{"formula": "L11 NiCu", "xc": "PBE", "remark": "doubtful", "DOS within ~0.2 eV of EF [states/eV per atom]": 0.835}
{"formula": "D023 hafnium trialuminide", "xc": "r2SCAN", "DOS within ~0.2 eV of EF [states/eV per atom]": 0.265}
{"formula": "orthorhombic TiMo", "sg": "Cmmm", "xc": "PBEsol", "DOS within ~0.2 eV of EF [states/eV per atom]": 1.137, "average Fermi velocity [10⁵ m/s]": 4.659, "direction-averaged ωp [eV]": 7.200, "directionally averaged resistivity–mean free path product [10⁻¹⁶ Ω m²]": 5.320}
{"formula": "Ta2MoCN2", "sg": "Amm2", "xc": "PBE", "DOS within ~0.2 eV of EF [states/eV per atom]": 0.179}
{"formula": "face-centered cubic palladium", "case": "+0.75% isotropic strain within the (001) plane", "xc": "WC", "DOS within ~0.2 eV of EF [states/eV per atom]": 2.156, "average Fermi velocity [10⁵ m/s]": 2.937, "direction-averaged ωp [eV]": 7.357, "free-carrier plasma energy in the ab plane [eV]": 7.345, "ωp ∥ c [eV]": 7.383, "directionally averaged resistivity–mean free path product [10⁻¹⁶ Ω m²]": 4.072, "experimental value": "unstrained Pd (Fm-3m): plasma energy 5.67 eV (from infrared Drude fit, optical), plasma energy 6.5 eV (crystalline, Drude fit), plasma energy 5.5 eV"}
{"formula": "tetragonal Ru2RhPt", "sg": "I4/mmm", "xc": "PBE", "DOS within ~0.2 eV of EF [states/eV per atom]": 1.308, "average Fermi velocity [10⁵ m/s]": 4.610}
{"formula": "Nb", "sg": "Im-3m", "case": "at 6 GPa", "xc": "LDA (VWN)", "DOS within ~0.2 eV of EF [states/eV per atom]": 1.487, "average Fermi velocity [10⁵ m/s]": 5.757}
{"formula": "3R-CaSi2", "sg": "R-3m", "case": "+2.4% uniaxial strain along [11-20]", "xc": "r2SCAN", "DOS within ~0.2 eV of EF [states/eV per atom]": 0.185, "average Fermi velocity [10⁵ m/s]": 4.269, "direction-averaged ωp [eV]": 2.193, "directionally averaged resistivity–mean free path product [10⁻¹⁶ Ω m²]": 52.47, "energy relative to the unstrained structure [meV per atom]": 4.492, "uniaxial stress (tension positive) [GPa]": 2.697}